{"formula": "Cr(110) on a Zr-terminated CaZrO3(010) substrate", "xc": "r2SCAN+rVV10", "metal–substrate distance [Å]": 1.46}
{"formula": "Rh(001) on a graphite-type C(0001) substrate", "xc": "r2SCAN+rVV10", "metal–substrate distance [Å]": 1.94}
{"formula": "Au(111) on a ZnO(11−20) substrate", "xc": "r2SCAN+rVV10", "metal–substrate distance [Å]": 2.34}
{"formula": "Ir(001) on an α-silicon nitride-type Si3N4(10−10) substrate", "xc": "r2SCAN+rVV10", "metal–substrate distance [Å]": 1.74}
{"formula": "V(110) on a TiC(110) substrate", "xc": "r2SCAN+rVV10", "metal–substrate distance [Å]": 1.23}
{"formula": "Ni(001) on an YAlO3(100) substrate", "xc": "r2SCAN+rVV10", "metal–substrate distance [Å]": 1.64}
{"formula": "Ni(111) on a ZrSiO4(100) substrate", "xc": "r2SCAN+rVV10", "metal–substrate distance [Å]": 1.75}
{"formula": "Rh(111) on a LaGaO3(120) substrate", "xc": "r2SCAN+rVV10", "metal–substrate distance [Å]": 1.87}
{"formula": "CuAu(101) on an AlN(10−10) substrate", "xc": "r2SCAN+rVV10", "metal–substrate distance [Å]": 2.22}
{"formula": "Rh(001) on KMgF3(110) (cubic perovskite structure)", "xc": "r2SCAN+rVV10", "metal–substrate distance [Å]": 2.15}
{"formula": "Al(111) on a TaN-terminated Ta2N(11−21) substrate", "xc": "r2SCAN+rVV10", "metal–substrate distance [Å]": 2.22}
{"formula": "Cr(110) on an anatase-type TiO2(101) substrate", "xc": "r2SCAN+rVV10", "metal–substrate distance [Å]": 1.51}
{"formula": "Sb(0001) on MgO(110) (rock salt structure)", "xc": "r2SCAN+rVV10", "metal–substrate distance [Å]": 2.59}
{"formula": "Sb(0001) on a corundum-type Al2O3(01−12) substrate", "xc": "r2SCAN+rVV10", "metal–substrate distance [Å]": 2.70}
{"formula": "Be(0001) on a rutile-type TiO2(110) substrate", "xc": "r2SCAN+rVV10", "metal–substrate distance [Å]": 0.96}
{"formula": "Pt3Sn(111) on a HfSiO4(101) substrate", "xc": "r2SCAN+rVV10", "metal–substrate distance [Å]": 2.25}